Formula & Symmetry & Method & Result \\
\hline
Fe2RhPt & P4/mmm & DFT (r2SCAN) & formation energy relative to the convex hull 31 meV/atom; crystal binding energy relative to isolated atoms 5.37 eV/atom; electronic density of states at the Fermi level N(E_F) 0.55 per eV per atom; band-structure Sommerfeld coefficient γ_band 5.20 mJ/(mol K²); mass density 12.56 g/cm^3; formation energy per atom including spin-orbit coupling -0.248 eV/atom \\
Cu7Pd3 & C2/m & DFT (r2SCAN) & formation energy relative to the convex hull 4 meV/atom; crystal binding energy relative to isolated atoms 4.06 eV/atom; electronic density of states at the Fermi level N(E_F) 0.30 per eV per atom; band-structure Sommerfeld coefficient γ_band 7.1 mJ/(mol K²); mass density 10.09 g/cm^3 \\
RhFe5 & Cmmm & DFT (r2SCAN) & formation energy relative to the convex hull 3 meV/atom; crystal binding energy relative to isolated atoms 4.90 eV/atom; electronic density of states at the Fermi level N(E_F) 0.48 per eV per atom; band-structure Sommerfeld coefficient γ_band 6.78 mJ/(mol K²); mass density 8.59 g/cm^3 \\
InCuNiNb & F-43m & DFT (r2SCAN) & formation energy relative to the convex hull 92 meV/atom; crystal binding energy relative to isolated atoms 4.43 eV/atom; electronic density of states at the Fermi level N(E_F) 0.54 per eV per atom; band-structure Sommerfeld coefficient γ_band 5.12 mJ/(mol K²); mass density 9.22 g/cm^3 \\
BaPdCuSi & R3m & DFT (r2SCAN) & formation energy relative to the convex hull 96 meV/atom; crystal binding energy relative to isolated atoms 4.18 eV/atom; electronic density of states at the Fermi level N(E_F) 0.39 per eV per atom; band-structure Sommerfeld coefficient γ_band 3.68 mJ/(mol K²); mass density 6.28 g/cm^3 \\
In4Pt4La3 & Immm & DFT (r2SCAN) & formation energy relative to the convex hull 0.0 meV/atom; crystal binding energy relative to isolated atoms 5.04 eV/atom; electronic density of states at the Fermi level N(E_F) 0.48 per eV per atom; band-structure Sommerfeld coefficient γ_band 12.5 mJ/(mol K²); mass density 10.72 g/cm^3; formation energy per atom including spin-orbit coupling -1.012 eV/atom \\
MoNi2Rh & Pmmn & DFT (r2SCAN) & formation energy relative to the convex hull 30 meV/atom; crystal binding energy relative to isolated atoms 5.20 eV/atom; electronic density of states at the Fermi level N(E_F) 0.91 per eV per atom; band-structure Sommerfeld coefficient γ_band 8.52 mJ/(mol K²); mass density 10.56 g/cm^3 \\
ZrCl & R-3m & r2SCAN+rVV10 & formation energy relative to the convex hull 0.0 meV/atom; crystal binding energy relative to isolated atoms 5.23 eV/atom; electronic density of states at the Fermi level N(E_F) 0.23 per eV per atom; band-structure Sommerfeld coefficient γ_band 1.08 mJ/(mol K²); mass density 4.66 g/cm^3 \\
CuMg23Y6 & Fm-3m & DFT (r2SCAN) & formation energy relative to the convex hull 7 meV/atom; crystal binding energy relative to isolated atoms 2.35 eV/atom; electronic density of states at the Fermi level N(E_F) 0.75 per eV per atom; band-structure Sommerfeld coefficient γ_band 53.1 mJ/(mol K²); mass density 2.63 g/cm^3 \\
GaRh5Fe2 & Pbam & DFT (r2SCAN) & formation energy relative to the convex hull 49 meV/atom; crystal binding energy relative to isolated atoms 5.21 eV/atom; electronic density of states at the Fermi level N(E_F) 0.56 per eV per atom; band-structure Sommerfeld coefficient γ_band 10.56 mJ/(mol K²); mass density 10.65 g/cm^3 \\
AlNiLa4 & P2_1/m & DFT (r2SCAN) & formation energy relative to the convex hull 58 meV/atom; crystal binding energy relative to isolated atoms 4.22 eV/atom; electronic density of states at the Fermi level N(E_F) 0.95 per eV per atom; band-structure Sommerfeld coefficient γ_band 13.44 mJ/(mol K²); mass density 6.12 g/cm^3 \\
Ag5SeF2 & Cm & DFT (r2SCAN) & formation energy relative to the convex hull 76 meV/atom; crystal binding energy relative to isolated atoms 2.93 eV/atom; electronic density of states at the Fermi level N(E_F) 0.20 per eV per atom; band-structure Sommerfeld coefficient γ_band 3.68 mJ/(mol K²); mass density 8.04 g/cm^3 \\
Pt6Ni5W & Immm & DFT (r2SCAN) & formation energy relative to the convex hull 0.0 meV/atom; crystal binding energy relative to isolated atoms 5.63 eV/atom; electronic density of states at the Fermi level N(E_F) 0.68 per eV per atom; band-structure Sommerfeld coefficient γ_band 19.3 mJ/(mol K²); mass density 16.96 g/cm^3; formation energy per atom including spin-orbit coupling -0.179 eV/atom \\
YCo2Ga5 & Immm & DFT (r2SCAN) & formation energy relative to the convex hull 70 meV/atom; crystal binding energy relative to isolated atoms 3.82 eV/atom; electronic density of states at the Fermi level N(E_F) 0.48 per eV per atom; band-structure Sommerfeld coefficient γ_band 9.04 mJ/(mol K²); mass density 7.22 g/cm^3 \\
FeNb2B2 & P4/mbm & DFT (r2SCAN) & formation energy relative to the convex hull 19 meV/atom; crystal binding energy relative to isolated atoms 6.64 eV/atom; electronic density of states at the Fermi level N(E_F) 0.32 per eV per atom; band-structure Sommerfeld coefficient γ_band 3.80 mJ/(mol K²); mass density 7.65 g/cm^3 \\
Cu3Ag & P-1 & DFT (r2SCAN) & formation energy relative to the convex hull 97 meV/atom; crystal binding energy relative to isolated atoms 3.54 eV/atom; electronic density of states at the Fermi level N(E_F) 0.27 per eV per atom; band-structure Sommerfeld coefficient γ_band 2.56 mJ/(mol K²); mass density 9.57 g/cm^3 \\
Ti2PdPtAl2 & P-6m2 & DFT (r2SCAN) & formation energy relative to the convex hull 5 meV/atom; crystal binding energy relative to isolated atoms 5.23 eV/atom; electronic density of states at the Fermi level N(E_F) 0.46 per eV per atom; band-structure Sommerfeld coefficient γ_band 6.54 mJ/(mol K²); mass density 8.15 g/cm^3; formation energy per atom including spin-orbit coupling -0.841 eV/atom \\
PtMgO2 & Cmmm & DFT (r2SCAN) & formation energy relative to the convex hull 89 meV/atom; crystal binding energy relative to isolated atoms 4.94 eV/atom; electronic density of states at the Fermi level N(E_F) 0.38 per eV per atom; band-structure Sommerfeld coefficient γ_band 3.56 mJ/(mol K²); mass density 9.30 g/cm^3; formation energy per atom including spin-orbit coupling -1.677 eV/atom \\
W3Nb4 & Cm & DFT (r2SCAN) & formation energy relative to the convex hull 15 meV/atom; crystal binding energy relative to isolated atoms 7.13 eV/atom; electronic density of states at the Fermi level N(E_F) 0.75 per eV per atom; band-structure Sommerfeld coefficient γ_band 12.39 mJ/(mol K²); mass density 12.9 g/cm^3; formation energy per atom including spin-orbit coupling -0.025 eV/atom \\
CuPd2Ta & Pmmn & DFT (r2SCAN) & formation energy relative to the convex hull 22 meV/atom; crystal binding energy relative to isolated atoms 5.33 eV/atom; electronic density of states at the Fermi level N(E_F) 0.48 per eV per atom; band-structure Sommerfeld coefficient γ_band 4.52 mJ/(mol K²); mass density 13.05 g/cm^3; formation energy per atom including spin-orbit coupling -0.323 eV/atom \\
PtLaP & I4_1md & DFT (r2SCAN) & formation energy relative to the convex hull 0.0 meV/atom; crystal binding energy relative to isolated atoms 5.88 eV/atom; electronic density of states at the Fermi level N(E_F) 0.41 per eV per atom; band-structure Sommerfeld coefficient γ_band 2.88 mJ/(mol K²); mass density 9.52 g/cm^3; formation energy per atom including spin-orbit coupling -1.536 eV/atom \\
InCd2Pd & P6_3/mmc & DFT (r2SCAN) & formation energy relative to the convex hull 25 meV/atom; crystal binding energy relative to isolated atoms 2.47 eV/atom; electronic density of states at the Fermi level N(E_F) 0.25 per eV per atom; band-structure Sommerfeld coefficient γ_band 2.32 mJ/(mol K²); mass density 9.16 g/cm^3 \\
ScMgCu4Zn2 & P4/mmm & DFT (r2SCAN) & formation energy relative to the convex hull 85 meV/atom; crystal binding energy relative to isolated atoms 3.19 eV/atom; electronic density of states at the Fermi level N(E_F) 0.38 per eV per atom; band-structure Sommerfeld coefficient γ_band 7.20 mJ/(mol K²); mass density 6.71 g/cm^3 \\
CoFe7 & Im-3m & DFT (r2SCAN) & formation energy relative to the convex hull 8 meV/atom; crystal binding energy relative to isolated atoms 4.73 eV/atom; electronic density of states at the Fermi level N(E_F) 0.74 per eV per atom; band-structure Sommerfeld coefficient γ_band 14.08 mJ/(mol K²); mass density 8.09 g/cm^3 \\